{"formula": "Ba2Ca4Sr3", "sg": "C2/m, No. 12", "xc": "r²SCAN", "single-crystal elastic constant C46 [GPa]": 0.1}
{"formula": "Ga2Pd4Sr3", "sg": "C2/m, No. 12", "xc": "r²SCAN", "L* value": 79, "a* value": 2, "CIE 1976 b* coordinate": 9, "chroma (C*ab)": 10}
{"formula": "Cr2NiRh", "sg": "P4/mmm, No. 123", "xc": "r²SCAN", "spectral reflectance R(λ) at 450 nm [%]": 64, "spectral reflectance R(λ) at 550 nm [%]": 62, "spectral reflectance R(λ) at 633 nm [%]": 52, "spectral reflectance R(λ) at 650 nm [%]": 51}
{"formula": "Ge2ScZn", "sg": "I4/mmm, No. 139", "xc": "r²SCAN", "PDOS(EF) of scandium 3d orbitals per eV per atom of Sc": 0.35, "PDOS(EF) of zinc 3d orbitals per eV per atom of Zn": 0.012, "PDOS(EF) of germanium 4s orbitals per eV per atom of Ge": 0.037, "PDOS(EF) of germanium 4p orbitals per eV per atom of Ge": 0.32}
{"formula": "As3Ga5InP3", "sg": "Pmm2, No. 25", "xc": "GGA-PBEsol", "theoretical band gap [eV]": 0.77}
{"formula": "zinc oxide", "case": "(Na_Zn–Va_O) defect complex", "xc": "HSE", "total magnetisation (charge state +1) [μ_B]": 0, "total magnetisation (charge state -1) [μ_B]": 0}
{"formula": "potassium trifluorostannate(II)", "sg": "P-1, No. 2", "xc": "HSE", "theoretical band gap [eV]": 4.29}
{"formula": "AgInW2O8", "sg": "C2/c", "xc": "r²SCAN", "averaged Ag self-IFC [N/m]": 74, "averaged In self-IFC [N/m]": 233, "averaged W self-IFC [N/m]": 740, "averaged O self-IFC [N/m]": 252}
{"formula": "BiC2SnZr4", "sg": "P-6m2, No. 187", "xc": "r²SCAN", "single-crystal elastic constant C11 [GPa]": 217, "single-crystal elastic constant C12 [GPa]": 87.0, "single-crystal elastic constant C13 [GPa]": 83.1, "single-crystal elastic constant C33 [GPa]": 225, "single-crystal elastic constant C44 [GPa]": 82.1}
{"formula": "CdNa2Sb2Yb", "sg": "Pmc2_1, No. 26", "xc": "r²SCAN+rVV10", "bulk elastic modulus [GPa]": 36}
{"formula": "Ag4Al3Y2", "sg": "Fmmm, No. 69", "xc": "r²SCAN", "main component Vzz of the EFG tensor at Y [×10²¹ V/m²]": 1.06, "yttrium electric field gradient (EFG) asymmetry parameter": 0.87, "main component Vzz of the EFG tensor at Ag [×10²¹ V/m²]": 4.01, "silver electric field gradient (EFG) asymmetry parameter": 0.42}
{"formula": "Ca2Au3In6", "sg": "P-62m", "xc": "r²SCAN", "C_abs/V of a small sphere in water (400–700 nm) [μm²/μm³]": 15, "C_abs/V of a small sphere in water (700–1350 nm) [μm²/μm³]": 4.3}
{"formula": "wolframite-type gallium tantalate", "case": "(001) plane strained biaxially by +2%", "xc": "r²SCAN", "ΔE vs. the undeformed cell [meV per atom]": 9.525, "⟨σ∥⟩ (tension positive) [GPa]": 6.926}
{"formula": "BaLaMg10", "sg": "Pmmm, No. 47", "xc": "r²SCAN", "V/N [A^3/atom]": 27.7}
{"formula": "N2Ti3", "sg": "P-3m1, No. 164", "xc": "r²SCAN", "main component Vzz of the EFG tensor at N [×10²¹ V/m²]": 0.49, "nitrogen electric field gradient (EFG) asymmetry parameter": 0.00, "absolute value of eQV_zz/h at the nitrogen nucleus [MHz]": 0.243, "highest pure quadrupole resonance frequency of nitrogen [MHz]": 0.182}
{"formula": "amorphous Si40H30N30 at 1.985 g/cm³", "xc": "r²SCAN with HSE06's shift", "remark": "a learned potential made the glass; this method failed a lab check: refractive index", "optical constant n at 633 nm": 2.241}
{"formula": "PbTiO3/Ba0.5Sr0.5TiO3 on SrTiO3(001)", "xc": "a dielectric-dependent hybrid + SOC", "VBM of the first layer relative to the second layer [eV]": 0.875, "theoretical band gap of the first layer [eV]": 2.410, "theoretical band gap of the second layer [eV]": 3.300}
{"formula": "C4H12Cu3Mo2N2O10", "sg": "P-1, No. 2", "xc": "r²SCAN+U+rVV10 and HSE06", "wavenumber of the highest-lying longitudinal polar phonon [cm^-1]": 3569}
{"formula": "copper nickel tin sulfide", "sg": "C2, No. 5", "xc": "r²SCAN", "main component Vzz of the EFG tensor at Cu [×10²¹ V/m²]": -1.50, "copper electric field gradient (EFG) asymmetry parameter": 0.51, "absolute value of eQV_zz/h at the copper nucleus [MHz]": 7.96, "highest pure quadrupole resonance frequency of copper [MHz]": 4.15, "main component Vzz of the EFG tensor at Ni [×10²¹ V/m²]": 6.41, "nickel electric field gradient (EFG) asymmetry parameter": 0.44}
{"formula": "Y2CrIr3", "sg": "R-3m", "xc": "r²SCAN", "G [GPa]": 70.4, "E [GPa]": 186, "Poisson ratio": 0.32, "ρ_calc [g/cc]": 12.6, "bulk modulus [GPa]": 173, "elastic anisotropy index Aᵁ": 0.79}
{"formula": "Al10Ta3Zn2", "sg": "C2/m, No. 12", "xc": "r²SCAN", "ρ_calc [g/cc]": 6.60, "energy relative to competing phases [meV per atom]": 152, "crystal binding energy relative to isolated atoms [eV atom⁻¹]": 4.32, "electronic density of states at the Fermi level N(EF) [per eV per atom]": 0.33}
{"formula": "Cl4CsCu2Tl", "sg": "I222, No. 23", "xc": "PET-MAD-S 1.6+D3(BJ) (machine-learned potential)", "V/N [A^3/atom]": 29.0}
{"formula": "Ca2CoH5", "sg": "I4mm, No. 107", "xc": "r²SCAN shifted to the HSE06 gap", "real part of the refractive index at 589 nm with the electric field perpendicular to c": 2.78, "refractive index n in the crystallographic c direction at λ = 589 nm": 2.31}
{"formula": "GeSe2Y4", "sg": "Cmcm, No. 63", "xc": "r²SCAN+rVV10", "D(EF) [per eV per atom]": 0.50}